{"compound": "In₂Ca₃As₄", "space_group": "Pnnm", "system": "electrons", "method": "r²SCAN+SOC", "remark": "The undoped crystal's own electrons and holes change the coefficient by 10 μV/K or more up to 10¹⁸ per cm³ at 900 K, and the second set's often at heavier doping and lower temperature too. Those values hang on the gap, and on giving electrons and holes the same relaxation time. r2SCAN usually makes a gap too narrow. HSE06 gives these bands a gap of 0.82 eV", "300 K Seebeck coefficient when doped to 1e+18 carriers per cubic centimeter [uV/K]": -220, "300 K Seebeck coefficient when doped to 1e+19 carriers per cubic centimeter [uV/K]": -86, "300 K Seebeck coefficient when doped to 1e+20 carriers per cubic centimeter [uV/K]": -99}
{"compound": "Sr3Sn2O7", "space_group": "I4/mmm", "system": "electrons", "method": "HSE06+SOC", "300 K Seebeck coefficient when doped to 1e+18 carriers per cubic centimeter [uV/K]": -356, "300 K Seebeck coefficient when doped to 1e+19 carriers per cubic centimeter [uV/K]": -171, "300 K Seebeck coefficient when doped to 1e+20 carriers per cubic centimeter [uV/K]": -49}
{"compound": "chalcopyrite zinc germanium dinitride", "system": "holes", "method": "HSE06+SOC", "300 K Seebeck coefficient when doped to 1e+18 carriers per cubic centimeter [uV/K]": 530, "300 K Seebeck coefficient when doped to 1e+19 carriers per cubic centimeter [uV/K]": 340, "300 K Seebeck coefficient when doped to 1e+20 carriers per cubic centimeter [uV/K]": 188, "300 K Seebeck coefficient when doped to 1e+21 carriers per cubic centimeter [uV/K]": 88}
{"compound": "GaCdSbSe", "space_group": "R3m", "system": "electrons", "method": "r²SCAN+SOC", "remark": "The undoped crystal's own electrons and holes change the coefficient by 10 μV/K or more up to 10¹⁸ per cm³ at 900 K, and the second set's often at heavier doping and lower temperature too. Those values hang on the gap, and on giving electrons and holes the same relaxation time. r2SCAN usually makes a gap too narrow. HSE06 gives these bands a gap of 0.74 eV", "300 K Seebeck coefficient when doped to 1e+18 carriers per cubic centimeter [uV/K]": -152, "300 K Seebeck coefficient when doped to 1e+19 carriers per cubic centimeter [uV/K]": -52}
{"compound": "SrSi₂O₅", "space_group": "Cmce", "system": "electrons", "method": "r²SCAN+SOC", "300 K Seebeck coefficient when doped to 1e+18 carriers per cubic centimeter [uV/K]": -390, "300 K Seebeck coefficient when doped to 1e+19 carriers per cubic centimeter [uV/K]": -201, "300 K Seebeck coefficient when doped to 1e+20 carriers per cubic centimeter [uV/K]": -67}
{"compound": "Zr₂SeS₃", "space_group": "Pmn2₁", "system": "holes", "method": "HSE06+SOC", "300 K Seebeck coefficient when doped to 1e+18 carriers per cubic centimeter [uV/K]": 474, "300 K Seebeck coefficient when doped to 1e+19 carriers per cubic centimeter [uV/K]": 287, "300 K Seebeck coefficient when doped to 1e+20 carriers per cubic centimeter [uV/K]": 149, "300 K Seebeck coefficient when doped to 1e+21 carriers per cubic centimeter [uV/K]": 45}
{"compound": "GaLi₅S₄", "space_group": "P2₁/m", "system": "holes", "method": "HSE06+SOC", "300 K Seebeck coefficient when doped to 1e+18 carriers per cubic centimeter [uV/K]": 516, "300 K Seebeck coefficient when doped to 1e+19 carriers per cubic centimeter [uV/K]": 320, "300 K Seebeck coefficient when doped to 1e+20 carriers per cubic centimeter [uV/K]": 140, "300 K Seebeck coefficient when doped to 1e+21 carriers per cubic centimeter [uV/K]": 44}
{"compound": "RuVAs", "space_group": "F4̄3m", "system": "holes", "method": "HSE06+SOC", "300 K Seebeck coefficient when doped to 1e+18 carriers per cubic centimeter [uV/K]": 623, "300 K Seebeck coefficient when doped to 1e+19 carriers per cubic centimeter [uV/K]": 426, "300 K Seebeck coefficient when doped to 1e+20 carriers per cubic centimeter [uV/K]": 234, "300 K Seebeck coefficient when doped to 1e+21 carriers per cubic centimeter [uV/K]": 75}
{"compound": "alpha-PbO2-type germanium oxide", "system": "holes", "method": "HSE06+SOC", "300 K Seebeck coefficient when doped to 1e+18 carriers per cubic centimeter [uV/K]": 647, "300 K Seebeck coefficient when doped to 1e+19 carriers per cubic centimeter [uV/K]": 449, "300 K Seebeck coefficient when doped to 1e+20 carriers per cubic centimeter [uV/K]": 256, "300 K Seebeck coefficient when doped to 1e+21 carriers per cubic centimeter [uV/K]": 102}
{"compound": "Cu₂BaF₈", "space_group": "C2", "system": "holes", "method": "r²SCAN+SOC", "remark": "The undoped crystal's own electrons and holes change the coefficient by 10 μV/K or more up to 10¹⁹ per cm³ at 900 K, and the second set's often at heavier doping and lower temperature too. Those values hang on the gap, and on giving electrons and holes the same relaxation time. r2SCAN usually makes a gap too narrow. HSE06 gives these bands a gap of 3.42 eV; The holes are so heavy that they may hop rather than move in bands, which the calculation assumes", "300 K Seebeck coefficient when doped to 1e+18 carriers per cubic centimeter [uV/K]": 788, "300 K Seebeck coefficient when doped to 1e+19 carriers per cubic centimeter [uV/K]": 590, "300 K Seebeck coefficient when doped to 1e+20 carriers per cubic centimeter [uV/K]": 391, "300 K Seebeck coefficient when doped to 1e+21 carriers per cubic centimeter [uV/K]": 191}
{"compound": "pyrite iron disulphide", "system": "holes", "method": "r²SCAN+SOC", "remark": "The undoped crystal's own electrons and holes change the coefficient by 10 μV/K or more up to 10¹⁸ per cm³ at 600 K and up to 10²⁰ at 900 K, and the second set's often at heavier doping and lower temperature too. Those values, of which some even have their sign reversed, hang on the gap, and on giving electrons and holes the same relaxation time. r2SCAN usually makes a gap too narrow; The holes are so heavy that they may hop rather than move in bands, which the calculation assumes", "300 K Seebeck coefficient when doped to 1e+18 carriers per cubic centimeter [uV/K]": 897, "300 K Seebeck coefficient when doped to 1e+19 carriers per cubic centimeter [uV/K]": 698, "300 K Seebeck coefficient when doped to 1e+20 carriers per cubic centimeter [uV/K]": 500, "300 K Seebeck coefficient when doped to 1e+21 carriers per cubic centimeter [uV/K]": 305}
{"compound": "Mg2TeS", "space_group": "I-42d", "system": "holes", "method": "HSE06+SOC", "300 K Seebeck coefficient when doped to 1e+18 carriers per cubic centimeter [uV/K]": 633, "300 K Seebeck coefficient when doped to 1e+19 carriers per cubic centimeter [uV/K]": 437, "300 K Seebeck coefficient when doped to 1e+20 carriers per cubic centimeter [uV/K]": 257, "300 K Seebeck coefficient when doped to 1e+21 carriers per cubic centimeter [uV/K]": 126}
{"compound": "rock-salt cadmium(II) selenide", "system": "holes", "method": "HSE06+SOC", "300 K Seebeck coefficient when doped to 1e+18 carriers per cubic centimeter [uV/K]": 616, "300 K Seebeck coefficient when doped to 1e+19 carriers per cubic centimeter [uV/K]": 467, "300 K Seebeck coefficient when doped to 1e+20 carriers per cubic centimeter [uV/K]": 288, "300 K Seebeck coefficient when doped to 1e+21 carriers per cubic centimeter [uV/K]": 128}
{"compound": "rock-salt MgSe", "space_group": "Fm-3m", "system": "electrons", "method": "r²SCAN+SOC", "300 K Seebeck coefficient when doped to 1e+18 carriers per cubic centimeter [uV/K]": -439, "300 K Seebeck coefficient when doped to 1e+19 carriers per cubic centimeter [uV/K]": -246, "300 K Seebeck coefficient when doped to 1e+20 carriers per cubic centimeter [uV/K]": -87, "300 K Seebeck coefficient when doped to 1e+21 carriers per cubic centimeter [uV/K]": -22}
{"compound": "CaSc2O4", "space_group": "Fd-3m", "system": "electrons", "method": "r²SCAN+SOC", "300 K Seebeck coefficient when doped to 1e+18 carriers per cubic centimeter [uV/K]": -540, "300 K Seebeck coefficient when doped to 1e+19 carriers per cubic centimeter [uV/K]": -343, "300 K Seebeck coefficient when doped to 1e+20 carriers per cubic centimeter [uV/K]": -158, "300 K Seebeck coefficient when doped to 1e+21 carriers per cubic centimeter [uV/K]": -45}
{"compound": "InZn₂PN₄", "space_group": "Pmn2₁", "system": "electrons", "method": "r²SCAN+SOC", "300 K Seebeck coefficient when doped to 1e+18 carriers per cubic centimeter [uV/K]": -324, "300 K Seebeck coefficient when doped to 1e+19 carriers per cubic centimeter [uV/K]": -145, "300 K Seebeck coefficient when doped to 1e+20 carriers per cubic centimeter [uV/K]": -40}
{"compound": "MgHgZn2Se4", "space_group": "I-42m", "system": "holes", "method": "HSE06+SOC", "300 K Seebeck coefficient when doped to 1e+18 carriers per cubic centimeter [uV/K]": 485, "300 K Seebeck coefficient when doped to 1e+19 carriers per cubic centimeter [uV/K]": 298, "300 K Seebeck coefficient when doped to 1e+20 carriers per cubic centimeter [uV/K]": 148, "300 K Seebeck coefficient when doped to 1e+21 carriers per cubic centimeter [uV/K]": 51}
{"compound": "CaBa₄F₁₀", "space_group": "I4/m", "system": "holes", "method": "HSE06+SOC", "remark": "The holes are so heavy that they may hop rather than move in bands, which the calculation assumes", "300 K Seebeck coefficient when doped to 1e+18 carriers per cubic centimeter [uV/K]": 816, "300 K Seebeck coefficient when doped to 1e+19 carriers per cubic centimeter [uV/K]": 618, "300 K Seebeck coefficient when doped to 1e+20 carriers per cubic centimeter [uV/K]": 419, "300 K Seebeck coefficient when doped to 1e+21 carriers per cubic centimeter [uV/K]": 220}
{"compound": "SnY₂Te₄", "space_group": "C2/m", "system": "holes", "method": "HSE06+SOC", "300 K Seebeck coefficient when doped to 1e+18 carriers per cubic centimeter [uV/K]": 422, "300 K Seebeck coefficient when doped to 1e+19 carriers per cubic centimeter [uV/K]": 230, "300 K Seebeck coefficient when doped to 1e+20 carriers per cubic centimeter [uV/K]": 87, "300 K Seebeck coefficient when doped to 1e+21 carriers per cubic centimeter [uV/K]": 24}
{"compound": "C₁₄H₈Ag₂N₈", "space_group": "P1̄", "system": "electrons", "method": "HSE06+SOC", "300 K Seebeck coefficient when doped to 1e+18 carriers per cubic centimeter [uV/K]": -551, "300 K Seebeck coefficient when doped to 1e+19 carriers per cubic centimeter [uV/K]": -354, "300 K Seebeck coefficient when doped to 1e+20 carriers per cubic centimeter [uV/K]": -170, "300 K Seebeck coefficient when doped to 1e+21 carriers per cubic centimeter [uV/K]": -48}
{"compound": "PtBe5", "space_group": "F-43m", "system": "holes", "method": "r²SCAN+SOC", "remark": "The undoped crystal's own electrons and holes change the coefficient by 10 μV/K or more up to 10¹⁹ per cm³ at 300 K, up to 10²⁰ at 600 K and up to 10²⁰ at 900 K, and the second set's often at heavier doping and lower temperature too. Those values hang on the gap, and on giving electrons and holes the same relaxation time. HSE06 gives these bands a gap of 0.31 eV", "300 K Seebeck coefficient when doped to 1e+18 carriers per cubic centimeter [uV/K]": 101, "300 K Seebeck coefficient when doped to 1e+19 carriers per cubic centimeter [uV/K]": 216, "300 K Seebeck coefficient when doped to 1e+20 carriers per cubic centimeter [uV/K]": 129, "300 K Seebeck coefficient when doped to 1e+21 carriers per cubic centimeter [uV/K]": 36}
{"compound": "HoNaSe₂", "space_group": "R3̄m", "system": "electrons", "method": "r²SCAN+SOC", "300 K Seebeck coefficient when doped to 1e+18 carriers per cubic centimeter [uV/K]": -527, "300 K Seebeck coefficient when doped to 1e+19 carriers per cubic centimeter [uV/K]": -330, "300 K Seebeck coefficient when doped to 1e+20 carriers per cubic centimeter [uV/K]": -149, "300 K Seebeck coefficient when doped to 1e+21 carriers per cubic centimeter [uV/K]": -41}
{"compound": "hexagonal zirconium(II) oxide", "space_group": "P6̄2m", "system": "electrons", "method": "HSE06+SOC", "300 K Seebeck coefficient when doped to 1e+18 carriers per cubic centimeter [uV/K]": -12, "300 K Seebeck coefficient when doped to 1e+19 carriers per cubic centimeter [uV/K]": -25, "300 K Seebeck coefficient when doped to 1e+20 carriers per cubic centimeter [uV/K]": -25}
{"compound": "calcium indium sulfide", "space_group": "Cccm", "system": "electrons", "method": "HSE06+SOC", "300 K Seebeck coefficient when doped to 1e+18 carriers per cubic centimeter [uV/K]": -352, "300 K Seebeck coefficient when doped to 1e+19 carriers per cubic centimeter [uV/K]": -178, "300 K Seebeck coefficient when doped to 1e+20 carriers per cubic centimeter [uV/K]": -123, "300 K Seebeck coefficient when doped to 1e+21 carriers per cubic centimeter [uV/K]": -39}
{"compound": "cubic titanium disulphide", "system": "electrons", "method": "HSE06+SOC", "300 K Seebeck coefficient when doped to 1e+18 carriers per cubic centimeter [uV/K]": -384, "300 K Seebeck coefficient when doped to 1e+19 carriers per cubic centimeter [uV/K]": -205, "300 K Seebeck coefficient when doped to 1e+20 carriers per cubic centimeter [uV/K]": -66, "300 K Seebeck coefficient when doped to 1e+21 carriers per cubic centimeter [uV/K]": -27}
{"compound": "Nb₂Mg₃O₈", "space_group": "C2/m", "system": "electrons", "method": "r²SCAN+SOC", "300 K Seebeck coefficient when doped to 1e+18 carriers per cubic centimeter [uV/K]": -699, "300 K Seebeck coefficient when doped to 1e+19 carriers per cubic centimeter [uV/K]": -501, "300 K Seebeck coefficient when doped to 1e+20 carriers per cubic centimeter [uV/K]": -310, "300 K Seebeck coefficient when doped to 1e+21 carriers per cubic centimeter [uV/K]": -151}
{"compound": "TlC₃H₂Se", "space_group": "P1̄", "system": "electrons", "method": "HSE06+SOC", "300 K Seebeck coefficient when doped to 1e+18 carriers per cubic centimeter [uV/K]": -443, "300 K Seebeck coefficient when doped to 1e+19 carriers per cubic centimeter [uV/K]": -253, "300 K Seebeck coefficient when doped to 1e+20 carriers per cubic centimeter [uV/K]": -116, "300 K Seebeck coefficient when doped to 1e+21 carriers per cubic centimeter [uV/K]": -57}
{"compound": "hexagonal Li2O2", "space_group": "P63/mmc", "system": "holes", "method": "HSE06+SOC", "300 K Seebeck coefficient when doped to 1e+18 carriers per cubic centimeter [uV/K]": 771, "300 K Seebeck coefficient when doped to 1e+19 carriers per cubic centimeter [uV/K]": 572, "300 K Seebeck coefficient when doped to 1e+20 carriers per cubic centimeter [uV/K]": 374, "300 K Seebeck coefficient when doped to 1e+21 carriers per cubic centimeter [uV/K]": 181}
{"compound": "NaHSO4", "space_group": "P21/c", "system": "holes", "method": "r²SCAN+SOC", "remark": "The holes are so heavy that they may hop rather than move in bands, which the calculation assumes", "300 K Seebeck coefficient when doped to 1e+18 carriers per cubic centimeter [uV/K]": 807, "300 K Seebeck coefficient when doped to 1e+19 carriers per cubic centimeter [uV/K]": 609, "300 K Seebeck coefficient when doped to 1e+20 carriers per cubic centimeter [uV/K]": 410, "300 K Seebeck coefficient when doped to 1e+21 carriers per cubic centimeter [uV/K]": 207}
{"compound": "TiSi₂O₆", "space_group": "C2/c", "system": "electrons", "method": "r²SCAN+SOC", "remark": "The electrons are so heavy that they may hop rather than move in bands, which the calculation assumes", "300 K Seebeck coefficient when doped to 1e+18 carriers per cubic centimeter [uV/K]": -785, "300 K Seebeck coefficient when doped to 1e+19 carriers per cubic centimeter [uV/K]": -586, "300 K Seebeck coefficient when doped to 1e+20 carriers per cubic centimeter [uV/K]": -387, "300 K Seebeck coefficient when doped to 1e+21 carriers per cubic centimeter [uV/K]": -184}
{"compound": "ZnTa2O6", "space_group": "Imm2", "system": "holes", "method": "r²SCAN+SOC", "300 K Seebeck coefficient when doped to 1e+18 carriers per cubic centimeter [uV/K]": 658, "300 K Seebeck coefficient when doped to 1e+19 carriers per cubic centimeter [uV/K]": 461, "300 K Seebeck coefficient when doped to 1e+20 carriers per cubic centimeter [uV/K]": 266, "300 K Seebeck coefficient when doped to 1e+21 carriers per cubic centimeter [uV/K]": 93}
{"compound": "perovskite holmium scandium oxide", "system": "holes", "method": "r²SCAN+SOC", "300 K Seebeck coefficient when doped to 1e+18 carriers per cubic centimeter [uV/K]": 579, "300 K Seebeck coefficient when doped to 1e+19 carriers per cubic centimeter [uV/K]": 382, "300 K Seebeck coefficient when doped to 1e+20 carriers per cubic centimeter [uV/K]": 199, "300 K Seebeck coefficient when doped to 1e+21 carriers per cubic centimeter [uV/K]": 86}